MgCaSTe [Amm2]
functional: DFT-PBEsol
unit-cell volume: 207.1 Å³
number of formula units Z: 2

K₆MnTe₄ [P6₃mc]
functional: r²SCAN+rVV10
unit-cell volume (Z = 2): 852.9 Å³

Pb₂HfTiO₆ [I4/m]
functional: PET-OMat-S (machine-learned potential)
unit cell volume (20 atoms): 266.2 Å³

GeSiO₄ [F222]
functional: DFT-PBE
volume of the unit cell: 736.7 Å³
number of atoms in the cell: 48

KMgInSb₂ [P3m1]
functional: r²SCAN+rVV10
unit cell volume (Z = 1): 162.4 Å³
volume per atom: 32.48 Å³

ZrNb2N3 [C2/m]
functional: DFT-PBE
cell volume (Z = 4): 269.4 Å³

Pb₇Bi₄Te₁₁Se₂ [P3̄m1]
functional: r²SCAN+rVV10
cell volume V: 806.4 Å³
number of atoms in the cell: 24

SO₃ [R3̄c]
functional: PET-OMat-S (machine-learned potential)
cell volume V (hexagonal axes): 193.6 Å³
number of atoms in the cell: 24
volume per atom: 8.068 Å³

VZrTaO6 [P42nm]
functional: PET-OMat-S (machine-learned potential)
unit-cell volume: 216.9 Å³
number of atoms in the cell: 18
volume per atom: 12.05 Å³

KCdSb [P4/nmm]
functional: vdW-DF-cx
unit cell volume (Z = 2): 189.7 Å³

MoSSe [P-6m2]
functional: PBE+D3(BJ)
volume of the unit cell (6 atoms): 110.7 Å³

LuN [Fm-3m]
functional: OFR2
unit cell volume: 104.8 Å³
number of formula units Z: 4

Li₂MgCdAs₂ [P4̄m2]
functional: MACE-MPA-0+D3(BJ) (machine-learned potential)
cell volume V: 117.9 Å³
number of formula units Z: 1
volume per atom: 19.65 Å³

LaNi3Ga2 [P6/mmm]
functional: DFT-r2SCAN
unit cell volume (6 atoms): 93.42 Å³

Sn2PbSi5 [Cmm2]
functional: DFT (LDA)
volume of the conventional unit cell (16 atoms): 389.5 Å³
volume per atom: 24.35 Å³

KTi₂TaO₆ [P4mm]
functional: PET-OMat-S (machine-learned potential)
remark: not the ground state
conventional cell volume (10 atoms): 142.7 Å³
volume per atom: 14.27 Å³

BaGaGe [P6̄m2]
functional: PET-OMat-S (machine-learned potential)
unit cell volume: 86.03 Å³
number of formula units Z: 1
volume per atom: 28.68 Å³

LaCu₃Ti₄O₁₂ [Im3̄]
functional: r²SCAN+U
conventional cell volume (40 atoms): 418.0 Å³
volume per atom: 10.45 Å³

Sr3In4Sn2 [C2/m]
functional: DFT-r2SCAN
volume of the conventional unit cell: 560.5 Å³
number of atoms in the cell: 18
volume per atom: 31.14 Å³

Ag2PdSn [Pmn21]
functional: PET-MAD-S 1.6 (machine-learned potential)
volume of the conventional unit cell: 141.8 Å³
number of formula units Z: 2
volume per atom: 17.72 Å³

Pd₁₀ZnHg [C2/m]
functional: DFT-r2SCAN
volume of the conventional unit cell: 364.3 Å³
number of formula units Z: 2

CdO [Fm3̄m]
functional: DFT (LDA)
volume of the conventional unit cell: 100.6 Å³
number of atoms in the cell: 8

Hf3GeO8 [I-42m]
functional: AM05
volume of the unit cell: 254.7 Å³
number of atoms in the cell: 24

SrRh₂BP [P4/nmm]
functional: DFT-r2SCAN
volume of the conventional unit cell (10 atoms): 170.6 Å³

Hf₂ZrSTe₄Se [Cm]
functional: rev-vdW-DF2
unit cell volume (18 atoms): 508.9 Å³

BaCaHgAs₂ [I4̄m2]
functional: r²SCAN+rVV10
unit cell volume: 279.2 Å³
number of atoms in the cell: 10

YIrB [P6₃/mmc]
functional: DFT-r2SCAN
volume of the conventional unit cell (6 atoms): 98.88 Å³

Hg₃ZnS₃Te [R3m]
functional: DFT (LDA)
cell volume (hexagonal axes): 604.1 Å³
number of formula units Z: 3

SrLuCo₄Ge₄ [Cmmm]
functional: optPBE-vdW
unit cell volume: 330.4 Å³
number of formula units Z: 2
volume per atom: 16.52 Å³

YVSe₄ [I4₁/a]
functional: r²SCAN-L
unit cell volume: 603.3 Å³
number of formula units Z: 4

HfNbCSn [P6̄m2]
functional: DFT-HSE06
cell volume (8 atoms): 130.9 Å³

Li2S [Pn-3m]
functional: DFT-r2SCAN
cell volume: 141.8 Å³
number of atoms in the cell: 6